Computed values

HoOs2Si2 (I4/mmm) by r2SCAN (remark: 4f levels left out) → energy above the ground-state hull 0.0 meV/atom, N(EF) 0.51 per eV per atom, γ_bare 6.00 mJ/(mol K²), crystallographic density Dx 12.1 g/cc, heat of formation with spin-orbit effects included -0.792 eV per atom
La₅Sn₂Bi₂ (Cmce) by r2SCAN+rVV10 → energy above the ground-state hull 0.0 meV/atom, cohesive energy 4.76 eV per atom, N(EF) 0.68 per eV per atom, γ_bare 14.40 mJ/(mol K²), crystallographic density Dx 7.36 g/cc, heat of formation with spin-orbit effects included -1.072 eV per atom
Ta₆FeGa₂ (P6̄2m) by r2SCAN → energy above the ground-state hull 30 meV/atom, cohesive energy 6.65 eV per atom, N(EF) 0.45 per eV per atom, γ_bare 9.54 mJ/(mol K²), crystallographic density Dx 14.37 g/cc, heat of formation with spin-orbit effects included -0.208 eV per atom
K₄PaPu₃S₈ (R3̄m) by r2SCAN+rVV10 → energy above the ground-state hull 2 meV/atom, cohesive energy 4.82 eV per atom, N(EF) 0.64 per eV per atom, γ_bare 24.2 mJ/(mol K²), crystallographic density Dx 5.32 g/cc, heat of formation with spin-orbit effects included -1.911 eV per atom
Ru₂ZnB (Cmcm) by r2SCAN → energy above the ground-state hull 17 meV/atom, cohesive energy 5.28 eV per atom, N(EF) 0.44 per eV per atom, γ_bare 4.16 mJ/(mol K²), crystallographic density Dx 9.83 g/cc
VMnIrGa (I4̄m2) by r2SCAN → energy above the ground-state hull 40 meV/atom, cohesive energy 4.90 eV per atom, N(EF) 0.55 per eV per atom, γ_bare 5.20 mJ/(mol K²), crystallographic density Dx 11.12 g/cc, heat of formation with spin-orbit effects included -0.435 eV per atom
Pr₆Fe₁₃Au (I4/mcm) by r2SCAN → energy above the ground-state hull 38 meV/atom, N(EF) 0.84 per eV per atom, γ_bare 39.8 mJ/(mol K²), crystallographic density Dx 7.70 g/cc, μ_net without 4f moments 0.00 μB per formula unit
Rb₃ThPu₂Se₆ (C2/m) by r2SCAN+rVV10 → energy above the ground-state hull 0.0 meV/atom, cohesive energy 4.55 eV per atom, N(EF) 0.74 per eV per atom, γ_bare 21.0 mJ/(mol K²), crystallographic density Dx 6.22 g/cc, heat of formation with spin-orbit effects included -1.817 eV per atom
CaCu₄ZnGa₂ (R3̄m) by r2SCAN → energy above the ground-state hull 112 meV/atom, cohesive energy 3.25 eV per atom, N(EF) 0.35 per eV per atom, γ_bare 6.64 mJ/(mol K²), crystallographic density Dx 6.58 g/cc
BaSrCa2Pd (P4/mmm) by r2SCAN → energy above the ground-state hull 42 meV/atom, cohesive energy 2.71 eV per atom, N(EF) 0.69 per eV per atom, γ_bare 8.15 mJ/(mol K²), crystallographic density Dx 3.29 g/cc
Hf2TiNi2Pd2As4 (Pm) by r2SCAN → energy above the ground-state hull 13 meV/atom, cohesive energy 5.02 eV per atom, N(EF) 0.09 per eV per atom, γ_bare 2.4 mJ/(mol K²), crystallographic density Dx 9.48 g/cc, heat of formation with spin-orbit effects included -0.796 eV per atom
ScPt₂Al (Fm3̄m) by r2SCAN → energy above the ground-state hull 80 meV/atom, cohesive energy 5.93 eV per atom, N(EF) 0.42 per eV per atom, γ_bare 3.92 mJ/(mol K²), crystallographic density Dx 11.98 g/cc, heat of formation with spin-orbit effects included -1.150 eV per atom